{"formula": "Sr2Zn3O5", "sg": "Immm", "xc": "DFT-r2SCAN", "effective hole mass parallel to b [m₀]": 0.50, "effective mass of holes in the a direction [m₀]": 6.3, "mh* (∥ c) [m₀]": 25}
{"formula": "Cu(VO)2(PO4)2", "sg": "P2_1/c", "xc": "r2SCAN+U", "mh* at 18° from [10−1] [m₀]": 6.5, "effective hole mass parallel to b [m₀]": 11}
{"formula": "Cs3InV2Cl9", "sg": "C2/m", "xc": "r2SCAN+U+rVV10", "effective mass of holes in the a direction [m₀]": 19}
{"formula": "Pd(NH3)4Cl2·4NH3", "sg": "P2_1/c", "xc": "r2SCAN+rVV10", "mh* (6° from a*) [m₀]": 47}
{"formula": "Sr2PuBr6", "sg": "C2/m", "xc": "r2SCAN+rVV10", "effective hole mass parallel to b [m₀]": 1.8}
{"formula": "BaLaAgTeS2", "sg": "Cmcm", "xc": "r2SCAN+rVV10", "effective mass of holes in the a direction [m₀]": 0.27, "mh* (∥ c) [m₀]": 1.5, "effective hole mass parallel to b [m₀]": 42}
{"formula": "Ca4BiSbO", "sg": "I4mm", "xc": "r2SCAN+rVV10", "basal-plane hole effective mass [m₀]": 0.28, "mh* (∥ c) [m₀]": 0.84}
{"formula": "CaSi7N10", "sg": "Pc", "xc": "DFT-r2SCAN", "effective hole mass parallel to b [m₀]": 2.5, "mh* (⊥ bc plane) [m₀]": 3.4, "mh* (∥ c) [m₀]": 6.0}
{"formula": "La4Al2O9", "sg": "P2_1/c", "xc": "DFT-r2SCAN", "mh* at 17° from [10−1] [m₀]": 8.2, "mh* at 4° from [101] [m₀]": 9.6, "effective hole mass parallel to b [m₀]": 9.7}
{"formula": "MgInVCl6", "sg": "C2", "xc": "r2SCAN+U+rVV10", "m* of holes at 2° from the normal to (001) [m₀]": 0.53, "hole effective mass at 2° from the a axis [m₀]": 0.83, "effective hole mass parallel to b [m₀]": 1.4}
{"formula": "RbSc(SO4)2", "sg": "P-3m1", "xc": "DFT-r2SCAN", "basal-plane hole effective mass [m₀]": 4.0, "mh* (∥ c) [m₀]": 5.4}
{"formula": "K2BiSbS4", "sg": "P2/m", "xc": "r2SCAN+rVV10", "effective hole mass parallel to b [m₀]": 0.99, "hole effective mass at 2° from the a axis [m₀]": 1.7, "m* of holes at 2° from the normal to (001) [m₀]": 27}
{"formula": "Li2TaSbO6", "sg": "R3", "xc": "DFT-r2SCAN", "basal-plane hole effective mass [m₀]": 3.2, "mh* (∥ c) [m₀]": 3.5}
{"formula": "Li4GeTcO6", "sg": "C2", "xc": "DFT-r2SCAN", "effective hole mass parallel to b [m₀]": 3.4, "mh* at 9° from [10−1] [m₀]": 8.2, "mh* at 9° from [101] [m₀]": 16}
{"formula": "Tl2HgZrCl6", "sg": "R3", "xc": "r2SCAN+rVV10", "basal-plane hole effective mass [m₀]": 11, "mh* (∥ c) [m₀]": 4.7}
{"formula": "Na2Zn2O3", "sg": "P21/c", "xc": "DFT-r2SCAN", "effective hole mass parallel to b [m₀]": 0.65, "mh* (4° from a*) [m₀]": 1.5, "hole effective mass mh* at 4° from [001] [m₀]": 2.7}
{"formula": "K2VBr2F4", "sg": "Fmmm", "xc": "r2SCAN+U", "effective mass of holes in the a direction [m₀]": 4.6, "effective hole mass parallel to b [m₀]": 5.3, "mh* (∥ c) [m₀]": 45}
{"formula": "LuTeAt", "sg": "Pmmn", "xc": "r2SCAN+rVV10", "effective mass of holes in the a direction [m₀]": 0.21, "effective hole mass parallel to b [m₀]": 0.53, "mh* (∥ c) [m₀]": 3.5}
{"formula": "Ba5Er2Al2ZrO13", "sg": "P6_3/mmc", "xc": "DFT-r2SCAN", "basal-plane hole effective mass [m₀]": 2.3, "mh* (∥ c) [m₀]": 12}
{"formula": "MnGeO4", "sg": "I4_1md", "xc": "r2SCAN+U", "basal-plane hole effective mass [m₀]": 1.5, "mh* (∥ c) [m₀]": 1.8}
{"formula": "C7H12AgN5S3", "sg": "P-1", "xc": "r2SCAN+rVV10", "hole effective mass at 4° from the a axis [m₀]": 1.9, "hole effective mass mh* at 5° from the b* axis [m₀]": 13}
{"formula": "Pb2TmPaS6", "sg": "R3", "xc": "r2SCAN+rVV10", "basal-plane hole effective mass [m₀]": 2.6, "mh* (∥ c) [m₀]": 2.4}
{"formula": "Ti2V2O7", "sg": "C2/m", "xc": "r2SCAN+U", "hole effective mass at 8° from the a axis [m₀]": 4.6, "m* of holes at 8° from the normal to (001) [m₀]": 13, "effective hole mass parallel to b [m₀]": 14}
{"formula": "ScPaCl6", "sg": "C2/m", "xc": "r2SCAN+rVV10", "effective mass of holes in the [101] direction [m₀]": 0.41, "effective hole mass parallel to b [m₀]": 16, "effective mass of holes in the [10−1] direction [m₀]": 35}
{"formula": "C15H9BrMnN3O3", "sg": "P-1", "xc": "r2SCAN+rVV10", "mh* at 5° from [110] [m₀]": 4.4, "hole effective mass at 24° from the a axis [m₀]": 16, "m* of holes at 9° from the normal to (001) [m₀]": 27}
{"formula": "C14H4O6", "sg": "P21/c", "xc": "r2SCAN+rVV10", "effective hole mass parallel to b [m₀]": 1.9, "hole effective mass mh* at 4° from [001] [m₀]": 3.1, "mh* (4° from a*) [m₀]": 12}
{"formula": "RbAgMnCl6", "sg": "C2", "xc": "r2SCAN+U+rVV10", "effective hole mass parallel to b [m₀]": 20, "mh* at 16° from [101] [m₀]": 28}
{"formula": "Cs2CdBr3Cl", "sg": "Immm", "xc": "r2SCAN+rVV10", "effective hole mass parallel to b [m₀]": 0.88, "mh* (∥ c) [m₀]": 14, "effective mass of holes in the a direction [m₀]": 44}
{"formula": "Sr2PdIrO6", "sg": "C2/m", "xc": "DFT-r2SCAN", "hole effective mass mh* at 4° from [001] [m₀]": 1.1, "effective hole mass parallel to b [m₀]": 3.8, "mh* (4° from a*) [m₀]": 12}
{"formula": "KY(SeO3)2", "sg": "Pnma", "xc": "DFT-r2SCAN", "effective mass of holes in the a direction [m₀]": 1.4, "mh* (∥ c) [m₀]": 2.9, "effective hole mass parallel to b [m₀]": 8.0}
{"formula": "CsNa2Be6(BO3)5", "sg": "C2", "xc": "DFT-r2SCAN", "hole effective mass at 16° from the a axis [m₀]": 5.5, "m* of holes at 16° from the normal to (001) [m₀]": 17, "effective hole mass parallel to b [m₀]": 40}
{"formula": "Li2BaPu2O7", "sg": "I4/mmm", "xc": "DFT-r2SCAN", "basal-plane hole effective mass [m₀]": 4.5}